SiC<sub>3</sub>O<sub>8</sub> [C2, #5] | DFT-r2SCAN | cell volume (24 atoms) 207.2 Å³
SrCd<sub>2</sub>Au<sub>2</sub>Al<sub>2</sub> [R-3m, #166] | optB88-vdW | volume of the unit cell (hexagonal axes, 21 atoms) 478.2 Å³
A15 Ti3Ir [Pm-3n] | DFT-r2SCAN | unit cell volume 124.9 Å³ | number of atoms in the cell 8
BaCeCl<sub>6</sub> [R-3, #148] | DFT-r2SCAN | volume of the conventional unit cell (hexagonal axes, 24 atoms) 809.5 Å³
TiSn3S6Te2 [P3m1] | DFT (LDA) | unit-cell volume 270.3 Å³ | number of atoms in the cell 12
Mg<sub>3</sub>HgS<sub>4</sub> [Cmmm, #65] | PET-OMat-S (machine-learned potential) | volume of the conventional unit cell (16 atoms) 303.9 Å³ | volume per atom 18.99 Å³
Y<sub>4</sub>RhSe<sub>3</sub> [Cmmm, #65] | DFT-r2SCAN | conventional cell volume 388.6 Å³ | number of formula units Z 2
Pd<sub>3</sub>Co [C2/c, #15] | DFT (LDA) | conventional cell volume (16 atoms) 213.5 Å³